Computed values

compound & symmetry & case & theory & result & lab value \\
\hline
NbSe₂ (niobium diselenide) & R3̄m & - & rVV10 & lowest optical phonon at the zone centre (negative if imaginary) 137.1 cm⁻¹ & - \\
AuBa₂BrO₂ & R3̄m & Te replacing Br (Te_Br), 1 of 4 replaced & GGA-PBEsol & theoretical widest gap near the Fermi level 2.131 eV; theoretical gap between filled and empty levels 0.000 eV & - \\
Ga₆ZnZr & Cmmm & - & r²SCAN & mean Bader charge (Zr) 1.28 e; mean Bader charge (Zn) -0.05 e; mean Bader charge (Ga) -0.20 e & - \\
AuCsRbSb & P2₁/m & 300 K & r2SCAN+rVV10 & median free path (heat carriers) 9.7 nm; median speed (heat carriers) 1.2 km/s; median lifetime (heat carriers) 7.5 ps & - \\
Ga₂IrRuY & I4̄m2 & - & PBEsol+SOC & density of states within about 0.2 eV of the Fermi level 0.412 states/eV per atom & - \\
Ge₂MoPt₂Si & Pmc2₁ & - & r²SCAN & states at Fermi level with spin-orbit coupling 0.21 per eV per atom & - \\
double perovskite CoO₆Sr₂U & - & - & r2SCAN+U & largest spin moment within a sphere 2.61 μB; mean spin splitting in the top 1 eV of filled states 0.020 eV; mean spin splitting in the bottom 1 eV of empty states 0.005 eV; best other order less best altermagnet -0.1 meV per magnetic atom & - \\
CrCu₂GaO₄ & C2/m & - & PBEsol+SOC & largest spin moment on one atom 2.707 μB; largest orbital moment on one atom, in size 0.028 μB & - \\
ordered Sn₀.₈₇₅Ge₀.₁₂₅O₂ & Immm & Cr replacing Sn (Cr_Sn) & the study of a defect in HSE06 (in r2SCAN's lattice) & defect's donor level by HSE06, below the conduction-band bottom 2.45 eV; defect's acceptor level by HSE06, above the valence-band top 1.74 eV; defect's deepest level by HSE06, from the nearer band edge 1.11 eV & - \\
Y3Ag3Si2Ge & P-62m & (10-10) surface, 18.1 Å film & GGA-PBEsol & density of states within about 0.2 eV of the Fermi level 0.247 states/eV per atom & - \\
Sr3P6O6N8 & P-3 & Si on N's site, site 6g at 0.03 0.33 0.39, in equilibrium with the phases into which the crystal would decompose & r2SCAN with HSE06 band edges & formation energy with Fermi level in mid gap 6.59 eV & - \\
LaO₇TaY₂ & Cmcm & - & r²SCAN & gap slope with pressure 5.9 meV/GPa; theoretical gap slope with log volume -0.98 eV; theoretical least direct gap slope with log volume -1.50 eV; hydrostatic bulk modulus 166 GPa & - \\
Al₂Ga₃P₂Sb₃ & R3m & applied [112̄0]–[11̄00] shear of +2.25% & GGA-PBEsol & energy relative to the unstrained cell 1.554 meV/atom; shear stress 0.871 GPa & - \\
1T-TaS₂/1L-ZrS₂ contact & - & - & r2SCAN+rVV10 & unrelaxed work of separation 0.259 J/m²; spacing 3.233 Å; work function of the contact 5.191 eV; change of vacuum level on adding the sheet 0.185 eV & - \\
Rb₂S₆Sc₂Zr & C2/m & - & r2SCAN+rVV10 & energy above hull 0.0 meV/atom; cohesive energy 5.15 eV/atom; density 3.20 g/cm³ & - \\
C₄H₁₂N₆ & P2₁/c & - & r2SCAN + SOC & valence spin splitting 0.00 meV; valence spin splitting coefficient α 0.00 eV Å; conduction spin splitting 0.00 meV; conduction spin splitting coefficient α 0.00 eV Å & - \\
K₃Lu(PO₄)₂ (potassium lutetium double phosphate) & P3̄ & - & r2SCAN0 & theoretical band gap 8.1 eV & - \\
H₆Mg₂Mn & Fm3̄m & - & r²SCAN & largest atomic moment 0.76 μB; magnetisation 0.17 T; size of the spin polarisation at Fermi level 100 %; lead of parallel spins over the best other order 15 meV per magnetic atom & - \\
2H-tin disulfide & - & - & the RPA on formation and cohesion (on r2SCAN's orbitals) & cohesive energy by the RPA 3.46 eV per atom & cohesive energy 3.49 eV per atom (heats of formation) \\
GaTa & Cmcm & - & r²SCAN & absorption of a small sphere in water (400 to 700 nm) 13 μm²/μm³; absorption of a small sphere in water (700 to 1350 nm) 5.0 μm²/μm³ & - \\
AuCrS₂ & R3̄m & - & r2SCAN shifted to the HSE06 gap & theoretical onset above band gap 0.80 eV; onset of direct absorption at 10 per μm 2.79 eV; direct absorption at 589 nm 0.00 per μm; efficiency of an ideal solar cell 0.5 μm thick by direct absorption 6.3 % & - \\
Pm3̄m SrTiO₃ (100)/I4₁/a SrZnF₄ (001) & - & - & r2SCAN+rVV10 with HSE06 band edges & valence offset (film less substrate) 2.59 eV; conduction offset (film less substrate) -1.73 eV & - \\
MnSO4·4H2O & P21/c & - & r2SCAN+U+rVV10 & quadrupole coupling size (S) 1.38 MHz; highest NQR line (S) 0.781 MHz & - \\
Hf₂MgZn₂ & P4/mbm & - & r²SCAN & plasma frequency 2.95 eV; rms Fermi velocity 2.98 ×10⁵ m/s; resistivity times mean free path 18.9 ×10⁻¹⁶ Ω m²; lowest plasma frequency 2.85 eV; highest plasma frequency 3.12 eV; resistivity times mean free path along best axis 18.9 ×10⁻¹⁶ Ω m² & - \\